Calculated properties

formula  space group  method  result  experiment
Sc2SnSe4  C2/m  r²SCAN+rVV10  energy above the convex hull 64 meV atom⁻¹; crystal binding energy relative to isolated atoms 4.73 eV/atom; crystal density 4.77 g/cm^3; SOC-corrected formation energy -1.479 eV/atom  -
K2GaSb2  Pnma  r²SCAN+rVV10  energy above the convex hull 0.0 meV atom⁻¹; crystal binding energy relative to isolated atoms 2.62 eV/atom; crystal density 3.70 g/cm^3; SOC-corrected formation energy -0.530 eV/atom  K2GaSb2 (orthorhombic): density = 3.64 g/cm³ (calculated from X-ray cell)
GdCl4  C2/m  r²SCAN+rVV10  energy above the convex hull 81 meV atom⁻¹; crystal binding energy relative to isolated atoms 4.02 eV/atom; crystal density 3.24 g/cm^3  -
SrMgIn2I6  R3  r²SCAN+rVV10  energy above the convex hull 77 meV atom⁻¹; crystal binding energy relative to isolated atoms 2.86 eV/atom; crystal density 4.42 g/cm^3; SOC-corrected formation energy -1.063 eV/atom  -
C14H15N5O4  P-1  r²SCAN+rVV10  energy above the convex hull 326 meV atom⁻¹; crystal binding energy relative to isolated atoms 4.83 eV/atom; crystal density 1.50 g/cm^3  -
RbBiHgI6  P312  r²SCAN+rVV10  energy above the convex hull 62 meV atom⁻¹; crystal binding energy relative to isolated atoms 2.10 eV/atom; crystal density 5.09 g/cm^3; SOC-corrected formation energy -0.627 eV/atom  -
CaLaMnNbO6  Pc  r²SCAN+U  energy above the convex hull 0.0 meV atom⁻¹; crystal density 5.48 g/cm^3  -
Ba2PH  P21/c  r²SCAN+rVV10  energy above the convex hull 9 meV atom⁻¹; crystal binding energy relative to isolated atoms 3.63 eV/atom; crystal density 4.36 g/cm^3  -